At the r²SCAN level, Zn4O2NF (Pc, no. 7) shows a formation energy from the elements of -1.30 eV per atom.